DFT results

Crystal	Symmetry	Theory	Result
tetragonal Ru2Ge3	-	LDA	conventional cell volume (Z = 4) 295.0 Å³
rock-salt ZnS	Fm-3m	revPBE	volume of the conventional unit cell 138.9 Å³; number of atoms in the cell 8
rhombohedral Bi2AsS	R-3m	r2SCAN+rVV10	conventional cell volume (hexagonal axes, 12 atoms) 309.6 Å³; volume per atom 25.80 Å³
La6Mn4P4O7	Cm	r2SCAN	conventional cell volume (Z = 2) 771.5 Å³
monoclinic Ba2LuInAu2Te6	C2/m	PBEsol	cell volume (24 atoms) 720.0 Å³
trigonal LiYTe2	P3m1	HSE06	unit-cell volume (4 atoms) 124.9 Å³
triclinic PbMg3Cd8Te12	P1	HSEsol	conventional cell volume 832.3 Å³; number of formula units Z 1; volume per atom 34.68 Å³
tetragonal BaPtIn3	P4/nmm	MACE-MPA-0 (machine-learned potential)	cell volume (10 atoms) 277.4 Å³; volume per atom 27.74 Å³
orthorhombic Ca2Y2S5	Amm2	r2SCAN+rVV10	unit cell volume 855.7 Å³; number of formula units Z 4
orthorhombic V3N5	Cmcm	PBEsol	unit cell volume (32 atoms) 329.4 Å³
cubic CuTe2	Pa-3	r2SCAN	unit cell volume 292.4 Å³; number of formula units Z 4
Tl2OsO5	P21/c	r2SCAN	cell volume 574.4 Å³; number of atoms in the cell 32; volume per atom 17.95 Å³
orthorhombic Nb3Mo3Al2	Pmm2	PET-MAD-S 1.6 (machine-learned potential)	volume of the conventional unit cell (Z = 1) 130.3 Å³; volume per atom 16.29 Å³
tetragonal SrCa3Zr4O12	P-42m	HSE06	unit cell volume 266.5 Å³; number of formula units Z 1; volume per atom 13.33 Å³
trigonal Mg5HgS6	P3m1	PET-OMat-S (machine-learned potential)	unit cell volume 284.6 Å³; number of atoms in the cell 12; volume per atom 23.71 Å³
tetragonal Sr5Si3	I4/mcm	r2SCAN	cell volume V (32 atoms) 1035 Å³
hexagonal W3MoSe8	P-6m2	rev-vdW-DF2	unit cell volume (12 atoms) 252.8 Å³
monoclinic K2AgIn3Se6	C2/c	rVV10	unit cell volume (Z = 8) 2992 Å³; volume per atom 31.17 Å³
hexagonal SrHCl	P63/mmc	PBE	unit cell volume (Z = 2) 124.6 Å³
RbBiO3	Pnma	r2SCAN	volume of the unit cell (20 atoms) 351.4 Å³
Cu3AsSe3S	Cm	HSE06	unit cell volume (16 atoms) 332.8 Å³; volume per atom 20.80 Å³
tetragonal Ga5Te3S2	I4/mmm	PBE+D3(BJ)	unit cell volume 446.1 Å³; number of formula units Z 2
cubic Cr3Ge	Pm-3n	MS2	volume of the unit cell 92.63 Å³; number of atoms in the cell 8
CoPt3Si8	Cmmm	PBEsol	unit cell volume (Z = 2) 364.3 Å³